DFT results

compound & symmetry & theory & result \\
\hline
Cu3 O12 W4 Y1 & Im-3 & SevenNet-l3i5 (machine-learned potential) & cell volume V (40 atoms) 466.2 Å³ \\
M'-type GdTaO4 & - & SevenNet-l3i5 (machine-learned potential) & cell volume V 155.7 Å³; number of atoms in the cell 12; volume per atom 12.98 Å³ \\
O4 Tc1 Ti1 & Cmmm & r2SCAN+U & cell volume V (Z = 6) 388.1 Å³; volume per atom 10.78 Å³ \\
Ag1 Al1 S1 Se1 & I212121 & r²SCAN & cell volume V 365.1 Å³; number of atoms in the cell 16 \\